1. Ba2SrCaO4 (space group P2/m): r2SCAN meta-GGA average self-force constant of Ba 101 N/m, average self-force constant of Sr 119 N/m, average self-force constant of Ca 90 N/m, average self-force constant of O 74 N/m
2. ramsdellite TiO2 (space group Pnma): r2SCAN meta-GGA average self-force constant of Ti 325 N/m, average self-force constant of O 219 N/m
3. NaPr(SeO4)2 (space group P-1): r2SCAN meta-GGA average self-force constant of Na 29 N/m, average self-force constant of Pr 198 N/m, average self-force constant of Se 963 N/m, average self-force constant of O 266 N/m
4. ZnTe (space group P6<sub>4</sub>22, #181): r²SCAN+rVV10 average self-force constant of Zn 74 N/m, average self-force constant of Te 115 N/m
5. RhTeCl (space group C2/m): r²SCAN+rVV10 average self-force constant of Rh 219 N/m, average self-force constant of Te 179 N/m, average self-force constant of Cl 73 N/m
6. La2Mn2O3Se2 (space group I4/mmm): r2SCAN meta-GGA average self-force constant of La 176 N/m, average self-force constant of Mn 96 N/m, average self-force constant of O 132 N/m, average self-force constant of Se 79 N/m
7. ZnSnO2 (space group C2/m): r2SCAN meta-GGA average self-force constant of Zn 162 N/m, average self-force constant of Sn 172 N/m, average self-force constant of O 162 N/m
8. C12H12Ag2N8Zn (space group P-421c): r²SCAN+rVV10 average self-force constant of Ag 154 N/m, average self-force constant of Zn 204 N/m, average self-force constant of C 822 N/m, average self-force constant of N 641 N/m, average self-force constant of H 231 N/m
9. AgAlTeS (space group Cc, #9): r²SCAN+rVV10 average self-force constant of Ag 48 N/m, average self-force constant of Al 166 N/m, average self-force constant of Te 128 N/m, average self-force constant of S 145 N/m
10. PaS<sub>2</sub>I (space group Pmmn, #59): r²SCAN+rVV10 average self-force constant of Pa 224 N/m, average self-force constant of S 115 N/m, average self-force constant of I 62 N/m
11. Pb(OH)I (space group Pnma): r2SCAN meta-GGA average self-force constant of Pb 79 N/m, average self-force constant of O 334 N/m, average self-force constant of H 274 N/m, average self-force constant of I 32 N/m
12. AsS<sub>2</sub> (space group P-1, #2): r²SCAN+rVV10 average self-force constant of As 148 N/m, average self-force constant of S 133 N/m
13. K2SrNi(NO2)6 (space group Fm-3): r²SCAN+U average self-force constant of K 18 N/m, average self-force constant of Sr 110 N/m, average self-force constant of Ni 206 N/m, average self-force constant of N 688 N/m, average self-force constant of O 361 N/m
14. low-temperature phase MnBi: r2SCAN meta-GGA average self-force constant of Mn 73 N/m, average self-force constant of Bi 79 N/m
15. BaCa<sub>2</sub>Zr<sub>2</sub>O<sub>7</sub> (space group Imm2, #44): r2SCAN meta-GGA average self-force constant of Ba 73 N/m, average self-force constant of Ca 200 N/m, average self-force constant of Zr 325 N/m, average self-force constant of O 159 N/m
16. Cr<sub>2</sub>VSe<sub>4</sub> (space group C2/m, #12): r2SCAN meta-GGA average self-force constant of Cr 156 N/m, average self-force constant of V 118 N/m, average self-force constant of Se 136 N/m
17. C<sub>2</sub>H<sub>3</sub>K<sub>2</sub>O<sub>5</sub>P (space group P2<sub>1</sub>/c, #14): r²SCAN+rVV10 average self-force constant of K 45 N/m, average self-force constant of H 204 N/m, average self-force constant of C 801 N/m, average self-force constant of P 967 N/m, average self-force constant of O 380 N/m
18. Ca<sub>3</sub>P<sub>2</sub> (space group Ia-3, #206): r²SCAN+rVV10 average self-force constant of Ca 84 N/m, average self-force constant of P 100 N/m
19. LaCuSe2 (space group P2/m): r²SCAN+rVV10 average self-force constant of La 126 N/m, average self-force constant of Cu 48 N/m, average self-force constant of Se 99 N/m
20. AgInZrS<sub>4</sub> (space group Imma, #74): r2SCAN meta-GGA average self-force constant of Ag 52 N/m, average self-force constant of In 111 N/m, average self-force constant of Zr 136 N/m, average self-force constant of S 118 N/m
21. α-TiNI: r²SCAN+rVV10 average self-force constant of Ti 230 N/m, average self-force constant of N 229 N/m, average self-force constant of I 79 N/m
22. YI3 (space group R-3): r²SCAN+rVV10 average self-force constant of Y 114 N/m, average self-force constant of I 56 N/m
23. Ni<sub>2</sub>WSe<sub>4</sub> (space group I-42m, #121): r²SCAN+rVV10 average self-force constant of Ni 124 N/m, average self-force constant of W 395 N/m, average self-force constant of Se 158 N/m
24. wurtzite BeS: r2SCAN meta-GGA average self-force constant of Be 147 N/m, average self-force constant of S 197 N/m
25. Rb2TeSe4 (space group C2/m): r²SCAN+rVV10 average self-force constant of Rb 31 N/m, average self-force constant of Te 81 N/m, average self-force constant of Se 89 N/m
26. Ca<sub>4</sub>GeSi (space group R-3m, #166): r2SCAN meta-GGA average self-force constant of Ca 63 N/m, average self-force constant of Ge 77 N/m, average self-force constant of Si 80 N/m
27. KScTeSe (space group R3m, #160): r²SCAN+rVV10 average self-force constant of K 37 N/m, average self-force constant of Sc 98 N/m, average self-force constant of Te 91 N/m, average self-force constant of Se 84 N/m
28. K<sub>3</sub>AuSn<sub>4</sub> (space group Pmmn, #59): r2SCAN meta-GGA average self-force constant of K 20 N/m, average self-force constant of Au 69 N/m, average self-force constant of Sn 85 N/m
29. GeSiON<sub>2</sub> (space group P2<sub>1</sub>, #4): r2SCAN meta-GGA average self-force constant of Ge 533 N/m, average self-force constant of Si 625 N/m, average self-force constant of O 334 N/m, average self-force constant of N 437 N/m
30. ZnSeO<sub>3</sub> (space group Pbca, #61): r2SCAN meta-GGA average self-force constant of Zn 149 N/m, average self-force constant of Se 540 N/m, average self-force constant of O 234 N/m
31. Sr<sub>2</sub>ZnCoO<sub>2</sub>Se<sub>2</sub> (space group P3m1, #156): r2SCAN meta-GGA average self-force constant of Sr 109 N/m, average self-force constant of Zn 127 N/m, average self-force constant of Co 158 N/m, average self-force constant of O 152 N/m, average self-force constant of Se 109 N/m
32. CaMg2P2 (space group P-3m1): r2SCAN meta-GGA average self-force constant of Ca 70 N/m, average self-force constant of Mg 102 N/m, average self-force constant of P 124 N/m